Simulation summary

| formula | space group | expt. | method | result |
|---|---|---|---|---|
| Sr3Ga2Ge2 | C2/m | - | DFT-r2SCAN | energy above hull 75 meV/atom; cohesive energy 3.31 eV/atom; states at Fermi level 0.37 per eV per atom; unenhanced Sommerfeld coefficient 6.16 mJ/(mol K²); density 4.68 g/cm³ |
| Y3Rh2Zn9 | Immm | - | DFT-r2SCAN | energy above hull 32 meV/atom; cohesive energy 3.10 eV/atom; states at Fermi level 0.56 per eV per atom; unenhanced Sommerfeld coefficient 18.5 mJ/(mol K²); density 7.31 g/cm³ |
| VRuRhGa | F$\bar{4}$3m | - | DFT-r2SCAN | energy above hull 49 meV/atom; cohesive energy 5.35 eV/atom; states at Fermi level 0.93 per eV per atom; unenhanced Sommerfeld coefficient 8.76 mJ/(mol K²); density 10.01 g/cm³ |
| La$_{12}$Co$_5$Au | C2/m | - | DFT-r2SCAN | energy above hull 98 meV/atom; cohesive energy 4.18 eV/atom; states at Fermi level 0.67 per eV per atom; unenhanced Sommerfeld coefficient 28.3 mJ/(mol K²); density 7.04 g/cm³; formation energy with spin-orbit coupling -0.060 eV/atom |
| Sr$_2$YTe$_3$ | C2/m | - | r²SCAN+rVV10 | energy above hull 42 meV/atom; cohesive energy 4.47 eV/atom; states at Fermi level 0.38 per eV per atom; unenhanced Sommerfeld coefficient 5.40 mJ/(mol K²); density 5.33 g/cm³; formation energy with spin-orbit coupling -1.836 eV/atom |
| La$_2$Ni$_3$IrGe$_4$ | P4mm | - | DFT-r2SCAN | energy above hull 37 meV/atom; cohesive energy 5.17 eV/atom; states at Fermi level 0.59 per eV per atom; unenhanced Sommerfeld coefficient 14.0 mJ/(mol K²); density 8.83 g/cm³; formation energy with spin-orbit coupling -0.723 eV/atom |
| CrFe4Rh | F-43m | - | DFT-r2SCAN | energy above hull 134 meV/atom; cohesive energy 4.57 eV/atom; states at Fermi level 0.51 per eV per atom; unenhanced Sommerfeld coefficient 7.14 mJ/(mol K²); density 8.23 g/cm³ |
| Mg$_3$Sb | Pm$\bar{3}$m | - | DFT-r2SCAN | energy above hull 135 meV/atom; cohesive energy 2.11 eV/atom; states at Fermi level 0.37 per eV per atom; unenhanced Sommerfeld coefficient 3.52 mJ/(mol K²); density 3.61 g/cm³; formation energy with spin-orbit coupling -0.187 eV/atom |
| Y8GeAs3Te3 | R-3m | - | r²SCAN+rVV10 | energy above hull 69 meV/atom; cohesive energy 5.23 eV/atom; states at Fermi level 0.41 per eV per atom; unenhanced Sommerfeld coefficient 14.4 mJ/(mol K²); density 5.52 g/cm³; formation energy with spin-orbit coupling -1.526 eV/atom |
| La$_3$Sc$_2$Sn$_3$ | P6$_3$/mcm | - | DFT-r2SCAN | energy above hull 73 meV/atom; cohesive energy 4.46 eV/atom; states at Fermi level 0.57 per eV per atom; unenhanced Sommerfeld coefficient 10.72 mJ/(mol K²); density 5.99 g/cm³; formation energy with spin-orbit coupling -0.761 eV/atom |
| Nb$_3$BP | Cmcm | - | DFT-r2SCAN | energy above hull 99 meV/atom; cohesive energy 6.58 eV/atom; states at Fermi level 0.46 per eV per atom; unenhanced Sommerfeld coefficient 5.40 mJ/(mol K²); density 7.30 g/cm³ |
| Fe$_2$Rh$_4$ZnGa | P4/mmm | - | DFT-r2SCAN | energy above hull 0.0 meV/atom; cohesive energy 4.94 eV/atom; states at Fermi level 0.10 per eV per atom; unenhanced Sommerfeld coefficient 1.92 mJ/(mol K²); density 10.27 g/cm³ |
| Hf$_2$NiPt$_9$ | P4/mmm | - | DFT-r2SCAN | energy above hull 9 meV/atom; cohesive energy 6.50 eV/atom; states at Fermi level 0.63 per eV per atom; unenhanced Sommerfeld coefficient 17.9 mJ/(mol K²); density 19.31 g/cm³; formation energy with spin-orbit coupling -0.772 eV/atom |
| Sc$_4$NiAu$_2$Zn | R$\bar{3}$m | - | DFT-r2SCAN | energy above hull 32 meV/atom; cohesive energy 4.27 eV/atom; states at Fermi level 0.58 per eV per atom; unenhanced Sommerfeld coefficient 10.96 mJ/(mol K²); density 7.93 g/cm³; formation energy with spin-orbit coupling -0.658 eV/atom |
| Eu3Sc2Sb3O14 | Cm | - | DFT-r2SCAN | energy above hull 0.0 meV/atom; cohesive energy 5.55 eV/atom; states at Fermi level 0.70 per eV per atom; unenhanced Sommerfeld coefficient 36.3 mJ/(mol K²); density 6.57 g/cm³; formation energy with spin-orbit coupling -2.727 eV/atom |
| AgVS$_2$ | P6$_3$/mmc | - | DFT-r2SCAN | energy above hull 6 meV/atom; cohesive energy 4.18 eV/atom; states at Fermi level 0.04 per eV per atom; unenhanced Sommerfeld coefficient 0.32 mJ/(mol K²); density 5.30 g/cm³ |
| Sc2Ru | I4/mmm | - | DFT-r2SCAN | energy above hull 0.0 meV/atom; cohesive energy 5.29 eV/atom; states at Fermi level 0.12 per eV per atom; unenhanced Sommerfeld coefficient 0.87 mJ/(mol K²); density 5.33 g/cm³ |
| La$_2$Pd$_4$In$_3$ | Cmce | - | DFT-r2SCAN | energy above hull 34 meV/atom; cohesive energy 4.29 eV/atom; states at Fermi level 0.63 per eV per atom; unenhanced Sommerfeld coefficient 13.41 mJ/(mol K²); density 8.92 g/cm³ |
| Ag$_5$Au$_2$Te$_4$ | C2/m | - | r²SCAN+rVV10 | energy above hull 83 meV/atom; cohesive energy 3.04 eV/atom; states at Fermi level 0.27 per eV per atom; unenhanced Sommerfeld coefficient 6.9 mJ/(mol K²); density 8.44 g/cm³; formation energy with spin-orbit coupling 0.007 eV/atom |
| Sr2IrAgN | P4/mmm | - | DFT-r2SCAN | energy above hull 0.0 meV/atom; cohesive energy 4.26 eV/atom; states at Fermi level 0.37 per eV per atom; unenhanced Sommerfeld coefficient 4.40 mJ/(mol K²); density 7.28 g/cm³; formation energy with spin-orbit coupling -0.580 eV/atom |
| platinum monoboride (PtB) | P$\bar{1}$ | PtB (hexagonal, P63/mmc): density = 17.25 g/cm³ (theoretical density) | DFT-r2SCAN | energy above hull 62 meV/atom; cohesive energy 6.09 eV/atom; states at Fermi level 0.20 per eV per atom; unenhanced Sommerfeld coefficient 0.94 mJ/(mol K²); density 14.55 g/cm³; formation energy with spin-orbit coupling -0.133 eV/atom |
| SrPa$_2$F$_{11}$ | Ibam | - | DFT-r2SCAN | energy above hull 18 meV/atom; cohesive energy 5.87 eV/atom; states at Fermi level 0.56 per eV per atom; unenhanced Sommerfeld coefficient 18.6 mJ/(mol K²); density 4.86 g/cm³; formation energy with spin-orbit coupling -4.149 eV/atom |
| PtZnAl | Cmcm | - | DFT-r2SCAN | energy above hull 111 meV/atom; cohesive energy 4.27 eV/atom; states at Fermi level 0.28 per eV per atom; unenhanced Sommerfeld coefficient 1.98 mJ/(mol K²); density 10.69 g/cm³; formation energy with spin-orbit coupling -0.668 eV/atom |
| Zr$_2$Pd$_3$Au$_2$ | C2/m | - | DFT-r2SCAN | energy above hull 18 meV/atom; cohesive energy 5.12 eV/atom; states at Fermi level 0.38 per eV per atom; unenhanced Sommerfeld coefficient 6.23 mJ/(mol K²); density 12.39 g/cm³; formation energy with spin-orbit coupling -0.769 eV/atom |